Simulation summary

Within r2SCAN+U, BaMn(PO4)F2 [P21/c] is found to have a stiffness matrix element C46 of -13.9 GPa.

Within DFT-r2SCAN, CuNb2O6 [P-1] is found to have a stiffness matrix element C24 of -16.4 GPa, a stiffness matrix element C25 of -27.2 GPa, a stiffness matrix element C26 of 9.7 GPa, a stiffness matrix element C34 of 2.8 GPa, a stiffness matrix element C35 of -39.7 GPa and a stiffness matrix element C36 of 3.7 GPa.

C10H8Cl2Fe [C2/c] was studied in r2SCAN+rVV10, where its stiffness matrix element C44 equals 4.5 GPa, its stiffness matrix element C55 equals 9.6 GPa, its stiffness matrix element C66 equals 7.2 GPa, its stiffness matrix element C15 equals 4.7 GPa, its stiffness matrix element C25 equals -0.9 GPa and its stiffness matrix element C35 equals -1.4 GPa.

Within DFT-r2SCAN, Zr7O11N2 [P1] is found to have a stiffness matrix element C45 of -8.7 GPa, a stiffness matrix element C46 of -2.3 GPa and a stiffness matrix element C56 of -0.9 GPa.

PbS3O10 [Pbcn] was studied in DFT-r2SCAN, where its stiffness matrix element C44 equals 15.9 GPa, its stiffness matrix element C55 equals 12.9 GPa and its stiffness matrix element C66 equals 13.6 GPa.

MgRu2Si2 [P4/mbm] was studied in DFT-r2SCAN, where its stiffness matrix element C11 equals 294 GPa, its stiffness matrix element C12 equals 189 GPa, its stiffness matrix element C13 equals 95.1 GPa, its stiffness matrix element C33 equals 436 GPa, its stiffness matrix element C44 equals 83.8 GPa and its stiffness matrix element C66 equals 64.1 GPa.

Within DFT-r2SCAN, La2NiGaSe5 [Cmc21] is found to have a stiffness matrix element C11 of 131 GPa, a stiffness matrix element C12 of 40.6 GPa, a stiffness matrix element C13 of 37.7 GPa, a stiffness matrix element C22 of 75.7 GPa, a stiffness matrix element C23 of 25.2 GPa and a stiffness matrix element C33 of 74.2 GPa.

Within DFT-r2SCAN, VMoIrPt [Pmmm] is found to have a stiffness matrix element C44 of 205 GPa, a stiffness matrix element C55 of 194 GPa and a stiffness matrix element C66 of 263 GPa.

Within DFT-r2SCAN, Ba9Nb2O(CN2)N8 [P-1] is found to have a stiffness matrix element C11 of 91.3 GPa, a stiffness matrix element C12 of 39.8 GPa, a stiffness matrix element C13 of 48.7 GPa, a stiffness matrix element C22 of 89.0 GPa, a stiffness matrix element C23 of 37.6 GPa and a stiffness matrix element C33 of 116 GPa.

Cr2TiSe4 [Cm] was studied in DFT-r2SCAN, where its stiffness matrix element C11 equals 108 GPa, its stiffness matrix element C12 equals 37.5 GPa, its stiffness matrix element C13 equals 46.5 GPa, its stiffness matrix element C22 equals 128 GPa, its stiffness matrix element C23 equals 43.6 GPa and its stiffness matrix element C33 equals 114 GPa.

Within DFT-r2SCAN, K6PuO6 [R-3] is found to have a stiffness matrix element C15 of -5.4 GPa.

Within r2SCAN+rVV10, Ca2CeThAs4 [P2/m] is found to have a stiffness matrix element C44 of 54.7 GPa, a stiffness matrix element C55 of 49.5 GPa, a stiffness matrix element C66 of 38.4 GPa, a stiffness matrix element C15 of -15.7 GPa, a stiffness matrix element C25 of 13.7 GPa and a stiffness matrix element C35 of -4.4 GPa.

FeGaAl [Pmmm] was studied in DFT-r2SCAN, where its stiffness matrix element C11 equals 331 GPa, its stiffness matrix element C12 equals 56.9 GPa, its stiffness matrix element C13 equals 31.2 GPa, its stiffness matrix element C22 equals 258 GPa, its stiffness matrix element C23 equals -0.8 GPa and its stiffness matrix element C33 equals 253 GPa.

87R-SiC was studied in DFT-r2SCAN, where its stiffness matrix element C11 equals 523 GPa, its stiffness matrix element C12 equals 110 GPa, its stiffness matrix element C13 equals 51.6 GPa, its stiffness matrix element C33 equals 575 GPa, its stiffness matrix element C44 equals 174 GPa and its stiffness matrix element C14 equals 1.8 GPa.

Within DFT-r2SCAN, Ti2ZnIn [P4/mmm] is found to have a stiffness matrix element C11 of 216 GPa, a stiffness matrix element C12 of 42.3 GPa, a stiffness matrix element C13 of 68.7 GPa, a stiffness matrix element C33 of 168 GPa, a stiffness matrix element C44 of 85.4 GPa and a stiffness matrix element C66 of 40.9 GPa.

Within DFT-r2SCAN, Sr2Zn5Si3 [P4mm] is found to have a stiffness matrix element C11 of 132 GPa, a stiffness matrix element C12 of 34.6 GPa, a stiffness matrix element C13 of 39.1 GPa, a stiffness matrix element C33 of 138 GPa, a stiffness matrix element C44 of 56.8 GPa and a stiffness matrix element C66 of 41.9 GPa.

La6AsTe3S2 [C2/m] was studied in r2SCAN+rVV10, where its stiffness matrix element C46 equals 25.0 GPa.

Within r2SCAN+rVV10, GaCl2 [Pnna] is found to have a stiffness matrix element C11 of 33.4 GPa, a stiffness matrix element C12 of 13.1 GPa, a stiffness matrix element C13 of 10.5 GPa, a stiffness matrix element C22 of 25.1 GPa, a stiffness matrix element C23 of 8.3 GPa and a stiffness matrix element C33 of 29.7 GPa.

YPdAl4 [Cmcm] was studied in DFT-r2SCAN, where its stiffness matrix element C11 equals 172 GPa, its stiffness matrix element C12 equals 51.1 GPa, its stiffness matrix element C13 equals 74.8 GPa, its stiffness matrix element C22 equals 204 GPa, its stiffness matrix element C23 equals 59.9 GPa and its stiffness matrix element C33 equals 138 GPa.

Within DFT-r2SCAN, GdMoO4Br [P-1] is found to have a stiffness matrix element C24 of 4.0 GPa, a stiffness matrix element C25 of -0.6 GPa, a stiffness matrix element C26 of -0.4 GPa, a stiffness matrix element C34 of 9.0 GPa, a stiffness matrix element C35 of 4.7 GPa and a stiffness matrix element C36 of -5.4 GPa.

Hf4FeNi [I422] was studied in DFT-r2SCAN, where its stiffness matrix element C11 equals 155 GPa, its stiffness matrix element C12 equals 139 GPa, its stiffness matrix element C13 equals 86.2 GPa, its stiffness matrix element C33 equals 200 GPa, its stiffness matrix element C44 equals 35.0 GPa and its stiffness matrix element C66 equals 40.6 GPa.

SrS4O13 [C2/c] was studied in DFT-r2SCAN, where its stiffness matrix element C11 equals 43.7 GPa, its stiffness matrix element C12 equals 15.4 GPa, its stiffness matrix element C13 equals 29.7 GPa, its stiffness matrix element C22 equals 37.8 GPa, its stiffness matrix element C23 equals 26.2 GPa and its stiffness matrix element C33 equals 41.1 GPa.

Within DFT-r2SCAN, AlAsTe [P213] is found to have a stiffness matrix element C11 of 105 GPa, a stiffness matrix element C12 of 49.4 GPa and a stiffness matrix element C44 of 56.2 GPa.

Within DFT-r2SCAN, Tb2Re3Si5 [P4/mnc] is found to have a stiffness matrix element C11 of 333 GPa, a stiffness matrix element C12 of 124 GPa, a stiffness matrix element C13 of 109 GPa, a stiffness matrix element C33 of 243 GPa, a stiffness matrix element C44 of 89.9 GPa and a stiffness matrix element C66 of 119 GPa.